Calculated properties

crystal & symmetry & method & result \\
\hline
Ba6 O9 Sb4 & P3m1 & DFT-r2SCAN & unit cell volume (Z = 1) 442.1 Å³ \\
Cs2InBiCl6 & Fm-3m & PET-OMat-S (machine-learned potential) & volume of the unit cell 1517 Å³; number of formula units Z 4 \\
Mg3 Se1 Te2 & C2/m & DFT-r2SCAN & unit cell volume (Z = 4) 582.9 Å³ \\
Cs2 F6 Zr1 & P$\bar{3}$m1 & DFT-r2SCAN & cell volume 176.6 Å³; number of atoms in the cell 9; volume per atom 19.62 Å³ \\